Simulation summary

Compound, Symmetry, Method, Result
Nb2Ni2Zn, P4/mbm, r2SCAN, unit cell volume 143.7 Å³; number of formula units Z 2
β-SiC, -, PBEsol, unit cell volume 83.26 Å³; number of atoms in the cell 8; volume per atom 10.41 Å³
In2Al, "C2/c, #15", r2SCAN, unit cell volume 280.1 Å³; number of atoms in the cell 12
Pd2S3, "Pmmn, #59", rev-vdW-DF2, unit cell volume (10 atoms) 213.1 Å³
Rb2LaInO4, "P2/m, #10", HSE06, unit cell volume 141.0 Å³; number of formula units Z 1
ordered In0.5Al0.5P0.5As0.5, "Pmm2, #25", PBE, unit cell volume 99.35 Å³; number of atoms in the cell 4; volume per atom 24.84 Å³
K2SrH2Br2, P4/mmm, PET-OMat-S+D3(BJ) (machine-learned potential), unit cell volume (7 atoms) 218.7 Å³
La2RhAl3, "P63/mmc, #194", r2SCAN, unit cell volume (Z = 2) 254.5 Å³
ZrSiO4, "P2, #3", PBEsol, unit cell volume (18 atoms) 282.0 Å³
Cu2MgSiTe4, "Pmn21, #31", r2SCAN+rVV10, unit cell volume (16 atoms) 438.6 Å³
Ni4AgSb, C2/m, MACE-MPA-0 (machine-learned potential), unit cell volume 160.9 Å³; number of atoms in the cell 12
AgLi2AsS4, "I-42m, #121", PET-OMAD-S (machine-learned potential), unit cell volume (Z = 2) 325.1 Å³
C15H12ClN3O4, Cc, r2SCAN+rVV10, unit cell volume (140 atoms) 1365 Å³
TaPTe, "C2/m, #12", SG4, unit cell volume 227.5 Å³; number of atoms in the cell 12
half-Heusler LiMgN, -, PET-OMat-S (machine-learned potential), unit cell volume 125.5 Å³; number of formula units Z 4
Fe5Co4Ni, "R-3m, #166", PBEsol, "unit cell volume (hexagonal axes, Z = 3) 328.6 Å³"
Pr2Ni2Sn, "Immm, #71", r2SCAN, unit cell volume 217.9 Å³; number of atoms in the cell 10
Nb2VC2, "R-3m, #166", r2SCAN, "unit cell volume (hexagonal axes, Z = 3) 180.3 Å³; volume per atom 12.02 Å³"
CsLuTe2, P63/mmc, r2SCAN+rVV10, unit cell volume (8 atoms) 298.7 Å³
FeO(OH), "Pm, #6", r2SCAN+rVV10, unit cell volume (4 atoms) 36.64 Å³; volume per atom 9.160 Å³
KIrS2, "R-3m, #166", PET-OMat-S (machine-learned potential), "unit cell volume (hexagonal axes, Z = 3) 292.8 Å³"
Ca2MgPd2, "Immm, #71", PBEsol, unit cell volume 220.5 Å³; number of formula units Z 2
Ti2PbSnO6, "R-3, #148", rSCAN, "unit cell volume (hexagonal axes, 30 atoms) 464.3 Å³; volume per atom 15.48 Å³"
rock-salt TaC, Fm-3m, r2SCAN, unit cell volume 88.86 Å³; number of formula units Z 4; volume per atom 11.11 Å³
cassiterite (SnO2), -, SevenNet-0 (machine-learned potential), unit cell volume (6 atoms) 75.59 Å³; volume per atom 12.60 Å³
NaNbS2, "P63/mmc, #194", PBEsol, unit cell volume 139.7 Å³; number of formula units Z 2
Mg6NPBi2, "Fm-3m, #225", SevenNet-l3i5 (machine-learned potential), unit cell volume (Z = 4) 819.7 Å³
Y2Co5P2, "P4/mmm, #123", PBEsol, unit cell volume 121.8 Å³; number of atoms in the cell 9
PdCoSn4, P4/mmm, PET-OMat-S (machine-learned potential), unit cell volume 130.4 Å³; number of atoms in the cell 6
Ta7Co6, "R-3m, #166", PET-OMat-S (machine-learned potential), unit cell volume (hexagonal axes) 559.6 Å³; number of atoms in the cell 39; volume per atom 14.35 Å³
Zn3InAlSeS5, "R3, #146", r2SCAN, unit cell volume (hexagonal axes) 728.2 Å³; number of atoms in the cell 33
Mn4N, "Pm-3m, #221", PET-OMat-S (machine-learned potential), unit cell volume 52.61 Å³; number of atoms in the cell 5